| crystal | symmetry | functional | R(450 nm) [%] | R(550 nm) [%] | R(633 nm) [%] | R(650 nm) [%] |
|---|---|---|---|---|---|---|
| Sr-Au-Bi compound Sr4Au3Bi | I4/mmm, no. 139 | DFT (r2SCAN) | 47 | 58 | 60 | 59 |
| Hf-Ru-In compound Hf5Ru4In | P4/mmm, no. 123 | DFT (r2SCAN) | 47 | 53 | 55 | 56 |
| La-Y-Mg compound La4YMg | P4/mmm, no. 123 | DFT (r2SCAN) | 66 | 64 | 64 | 64 |
| C3MgS6Ta6 | C2/m, no. 12 | DFT (r2SCAN) | 36 | 28 | 25 | 25 |
| samarium iridium silicide SmIrSi3 | I4mm, no. 107 | DFT (r2SCAN) | 52 | 53 | 56 | 56 |
| Ta-Mo-Co compound TaMoCo | Ima2, no. 46 | DFT (r2SCAN) | 57 | 61 | 64 | 63 |
| Y-Cu-Ga compound Y2CuGa2 | C2/m, no. 12 | DFT (r2SCAN) | 41 | 44 | 55 | 56 |
| D023-Al3V | - | DFT (r2SCAN) | 52 | 53 | 53 | 52 |